Computed values

amorphous B50Mg40Si10 oxide was studied in r2SCAN+rVV10 (remark: a learned potential made the glass), where its longitudinal sound velocity v$_{l}$ equals 6.27 km/s and its transverse acoustic velocity equals 3.43 km/s.
dilithium molybdate [R$\bar{3}$, #148] was studied in BLYP, where its longitudinal velocity of sound equals 4.82 km/s, its transverse elastic wave velocity equals 2.58 km/s and its Debye temperature (Θ$_{D}$) equals 352 K.
Y$_{2}$Fe$_{14}$B [P4$_{2}$/mnm, #136] was studied in BLYP, where its longitudinal velocity of sound equals 5.54 km/s, its transverse elastic wave velocity equals 2.91 km/s and its Debye temperature (Θ$_{D}$) equals 403 K. In experiments on it, the Debye temperature is 429 K (298 K).
non-crystalline Si$_{0.31}$Al$_{0.29}$B$_{0.29}$La$_{0.11}$O$_{0.69}$N$_{0.64}$ was studied in r2SCAN+rVV10 (remark: a learned potential made the glass), where its longitudinal sound velocity v$_{l}$ equals 6.89 km/s and its transverse acoustic velocity equals 3.81 km/s.